First-principles data

Task: estimate the r²SCAN+rVV10 result for ordered BaBr<sub>0.5</sub>Cl<sub>1.5</sub> (P-4m2).
Answer: ⟨V<sub>Bader</sub>⟩(Ba) 26.8 Å^3, ⟨V<sub>Bader</sub>⟩(Br) 38.2 Å^3 and ⟨V<sub>Bader</sub>⟩(Cl) 33.7 Å^3

Q: What does r²SCAN give for Ba4 In2 Zn1 (I4/mmm)?
A: The ⟨V<sub>Bader</sub>⟩(Ba) is 35.6 Å^3, the ⟨V<sub>Bader</sub>⟩(Zn) is 46.4 Å^3 and the ⟨V<sub>Bader</sub>⟩(In) is 53.7 Å^3.

Q: What does r²SCAN give for Cr3 Ir2 Rh1 (Imma)?
A: The ⟨V<sub>Bader</sub>⟩(Cr) is 9.8 Å^3, the ⟨V<sub>Bader</sub>⟩(Rh) is 16.3 Å^3 and the ⟨V<sub>Bader</sub>⟩(Ir) is 18.0 Å^3.

Q: What does r²SCAN+rVV10 give for C<sub>24</sub>H<sub>27</sub>N<sub>3</sub>O<sub>8</sub>SZn (P1)?
A: The ⟨V<sub>Bader</sub>⟩(N) is 13.3 Å^3, the ⟨V<sub>Bader</sub>⟩(H) is 5.4 Å^3, the ⟨V<sub>Bader</sub>⟩(Zn) is 9.4 Å^3, the ⟨V<sub>Bader</sub>⟩(C) is 9.9 Å^3, the ⟨V<sub>Bader</sub>⟩(O) is 17.0 Å^3 and the ⟨V<sub>Bader</sub>⟩(S) is 5.6 Å^3.

Task: estimate the r²SCAN result for Nb2Cr3Ga (R-3m).
Answer: ⟨V<sub>Bader</sub>⟩(Nb) 15.3 Å^3, ⟨V<sub>Bader</sub>⟩(Cr) 12.9 Å^3 and ⟨V<sub>Bader</sub>⟩(Ga) 14.8 Å^3

Q: What does r²SCAN give for ordered Mg<sub>0.75</sub>Cd<sub>0.25</sub>O (Cmmm)?
A: The ⟨V<sub>Bader</sub>⟩(Mg) is 4.7 Å^3, the ⟨V<sub>Bader</sub>⟩(Cd) is 12.8 Å^3 and the ⟨V<sub>Bader</sub>⟩(O) is 14.0 Å^3.

Q: What does r²SCAN give for ζ-Cu<sub>10</sub>Sn<sub>3</sub> (P6<sub>3</sub>/m)?
A: The ⟨V<sub>Bader</sub>⟩(Cu) is 12.5 Å^3 and the ⟨V<sub>Bader</sub>⟩(Sn) is 18.3 Å^3.

Q: What does r²SCAN+rVV10 give for C11H10ClCuN3O2 (P-1)?
A: The ⟨V<sub>Bader</sub>⟩(Cu) is 10.7 Å^3, the ⟨V<sub>Bader</sub>⟩(C) is 9.5 Å^3, the ⟨V<sub>Bader</sub>⟩(O) is 16.2 Å^3, the ⟨V<sub>Bader</sub>⟩(N) is 12.4 Å^3, the ⟨V<sub>Bader</sub>⟩(H) is 5.7 Å^3 and the ⟨V<sub>Bader</sub>⟩(Cl) is 33.1 Å^3.

Q: What does r²SCAN give for Fe3 Pt4 V2 (C2/m)?
A: The ⟨V<sub>Bader</sub>⟩(V) is 9.7 Å^3, the ⟨V<sub>Bader</sub>⟩(Fe) is 10.9 Å^3 and the ⟨V<sub>Bader</sub>⟩(Pt) is 18.3 Å^3.

Q: What does r²SCAN give for Fe3 Ti4 V1 (P4/mmm)?
A: The ⟨V<sub>Bader</sub>⟩(Ti) is 10.1 Å^3, the ⟨V<sub>Bader</sub>⟩(V) is 16.8 Å^3 and the ⟨V<sub>Bader</sub>⟩(Fe) is 16.8 Å^3.

Task: estimate the r²SCAN result for Ru1 Sc3 Zn8 (P3m1).
Answer: ⟨V<sub>Bader</sub>⟩(Sc) 11.7 Å^3, ⟨V<sub>Bader</sub>⟩(Ru) 21.4 Å^3 and ⟨V<sub>Bader</sub>⟩(Zn) 16.2 Å^3

Task: estimate the r²SCAN result for Ru3 Y4 Zn1 (P4/mmm).
Answer: ⟨V<sub>Bader</sub>⟩(Y) 15.0 Å^3, ⟨V<sub>Bader</sub>⟩(Ru) 26.5 Å^3 and ⟨V<sub>Bader</sub>⟩(Zn) 21.9 Å^3

Q: What does r²SCAN+U+rVV10 give for C6H10CoO6 (C2/c)?
A: The ⟨V<sub>Bader</sub>⟩(Co) is 9.2 Å^3, the ⟨V<sub>Bader</sub>⟩(H) is 5.2 Å^3, the ⟨V<sub>Bader</sub>⟩(C) is 8.3 Å^3 and the ⟨V<sub>Bader</sub>⟩(O) is 14.3 Å^3.

Task: estimate the r²SCAN+rVV10 result for Cl6 Cs3 La1 (C2/c).
Answer: ⟨V<sub>Bader</sub>⟩(Cs) 38.5 Å^3, ⟨V<sub>Bader</sub>⟩(La) 20.6 Å^3 and ⟨V<sub>Bader</sub>⟩(Cl) 36.1 Å^3

Task: estimate the r²SCAN+rVV10 result for Ag1 Au1 Te2 Tl2 (P-6m2).
Answer: ⟨V<sub>Bader</sub>⟩(Tl) 29.3 Å^3, ⟨V<sub>Bader</sub>⟩(Ag) 23.1 Å^3, ⟨V<sub>Bader</sub>⟩(Au) 27.0 Å^3 and ⟨V<sub>Bader</sub>⟩(Te) 33.2 Å^3

Task: estimate the r²SCAN result for P1 Pd3 Sr1 (P4mm).
Answer: ⟨V<sub>Bader</sub>⟩(Sr) 17.6 Å^3, ⟨V<sub>Bader</sub>⟩(Pd) 20.4 Å^3 and ⟨V<sub>Bader</sub>⟩(P) 15.5 Å^3

Q: What does r²SCAN+rVV10 give for F5 H1 Ru1 (C2/c)?
A: The ⟨V<sub>Bader</sub>⟩(Ru) is 10.7 Å^3, the ⟨V<sub>Bader</sub>⟩(H) is 0.8 Å^3 and the ⟨V<sub>Bader</sub>⟩(F) is 14.1 Å^3.

Task: estimate the r²SCAN+rVV10 result for Ir2 La6 S3 Se1 (C2/m).
Answer: ⟨V<sub>Bader</sub>⟩(La) 22.2 Å^3, ⟨V<sub>Bader</sub>⟩(Ir) 32.6 Å^3, ⟨V<sub>Bader</sub>⟩(Se) 31.7 Å^3 and ⟨V<sub>Bader</sub>⟩(S) 29.6 Å^3

Q: What does r²SCAN give for P1 Rh1 Ti1 (P-62m)?
A: The ⟨V<sub>Bader</sub>⟩(Ti) is 9.6 Å^3, the ⟨V<sub>Bader</sub>⟩(Rh) is 16.0 Å^3 and the ⟨V<sub>Bader</sub>⟩(P) is 15.6 Å^3.

Q: What does r²SCAN give for Ca1 Ga2 Pd4 Y2 (C2/m)?
A: The ⟨V<sub>Bader</sub>⟩(Ca) is 14.5 Å^3, the ⟨V<sub>Bader</sub>⟩(Y) is 16.5 Å^3, the ⟨V<sub>Bader</sub>⟩(Pd) is 24.6 Å^3 and the ⟨V<sub>Bader</sub>⟩(Ga) is 19.6 Å^3.

Q: What does r²SCAN give for Au2 Mg2 Sc1 (Pmmn)?
A: The ⟨V<sub>Bader</sub>⟩(Sc) is 12.0 Å^3, the ⟨V<sub>Bader</sub>⟩(Mg) is 7.4 Å^3 and the ⟨V<sub>Bader</sub>⟩(Au) is 38.6 Å^3.

Q: What does r²SCAN+rVV10 give for Zn(IO<sub>3</sub>)<sub>2</sub>·2H<sub>2</sub>O (P-1)?
A: The ⟨V<sub>Bader</sub>⟩(Zn) is 8.8 Å^3, the ⟨V<sub>Bader</sub>⟩(H) is 1.5 Å^3, the ⟨V<sub>Bader</sub>⟩(I) is 16.6 Å^3 and the ⟨V<sub>Bader</sub>⟩(O) is 15.0 Å^3.

Q: What does r²SCAN give for Pd2 Pt1 W1 (P4mm)?
A: The ⟨V<sub>Bader</sub>⟩(W) is 13.3 Å^3, the ⟨V<sub>Bader</sub>⟩(Pd) is 15.3 Å^3 and the ⟨V<sub>Bader</sub>⟩(Pt) is 16.6 Å^3.

Q: What does r²SCAN+rVV10 give for Hf2 Np1 Se6 (C2/m)?
A: The ⟨V<sub>Bader</sub>⟩(Np) is 19.9 Å^3, the ⟨V<sub>Bader</sub>⟩(Hf) is 13.2 Å^3 and the ⟨V<sub>Bader</sub>⟩(Se) is 33.4 Å^3.

Task: estimate the r²SCAN result for C1 Mg1 Ni1 Rh2 (P4/mmm).
Answer: ⟨V<sub>Bader</sub>⟩(Mg) 5.4 Å^3, ⟨V<sub>Bader</sub>⟩(Ni) 12.3 Å^3, ⟨V<sub>Bader</sub>⟩(Rh) 18.2 Å^3 and ⟨V<sub>Bader</sub>⟩(C) 7.5 Å^3

Q: What does r²SCAN give for CaLaAl (R-3m)?
A: The ⟨V<sub>Bader</sub>⟩(Ca) is 18.7 Å^3, the ⟨V<sub>Bader</sub>⟩(La) is 31.4 Å^3 and the ⟨V<sub>Bader</sub>⟩(Al) is 43.4 Å^3.

Q: What does r²SCAN+rVV10 give for RbCd4As2P (R-3m)?
A: The ⟨V<sub>Bader</sub>⟩(Rb) is 28.1 Å^3, the ⟨V<sub>Bader</sub>⟩(Cd) is 22.2 Å^3, the ⟨V<sub>Bader</sub>⟩(As) is 32.6 Å^3 and the ⟨V<sub>Bader</sub>⟩(P) is 26.4 Å^3.

Task: estimate the r²SCAN result for O1 Pd1 Zr3 (Cmcm).
Answer: ⟨V<sub>Bader</sub>⟩(Zr) 16.2 Å^3, ⟨V<sub>Bader</sub>⟩(Pd) 25.8 Å^3 and ⟨V<sub>Bader</sub>⟩(O) 10.7 Å^3

Q: What does r²SCAN give for MgZrO<sub>3</sub> (magnesium zirconate) (R-3)?
A: The ⟨V<sub>Bader</sub>⟩(Mg) is 4.9 Å^3, the ⟨V<sub>Bader</sub>⟩(Zr) is 10.2 Å^3 and the ⟨V<sub>Bader</sub>⟩(O) is 14.3 Å^3.

Task: estimate the r²SCAN+rVV10 result for Hf1 Li2 Rb2 Se4 (C2/m).
Answer: ⟨V<sub>Bader</sub>⟩(Rb) 27.6 Å^3, ⟨V<sub>Bader</sub>⟩(Li) 3.5 Å^3, ⟨V<sub>Bader</sub>⟩(Hf) 13.7 Å^3 and ⟨V<sub>Bader</sub>⟩(Se) 37.5 Å^3

Q: What does r²SCAN+rVV10 give for Ag3 Cl8 In1 (C2/m)?
A: The ⟨V<sub>Bader</sub>⟩(Ag) is 17.6 Å^3, the ⟨V<sub>Bader</sub>⟩(In) is 13.6 Å^3 and the ⟨V<sub>Bader</sub>⟩(Cl) is 27.7 Å^3.

Task: estimate the r²SCAN result for La2 Zn1 (I4/mmm).
Answer: ⟨V<sub>Bader</sub>⟩(La) 31.0 Å^3 and ⟨V<sub>Bader</sub>⟩(Zn) 29.0 Å^3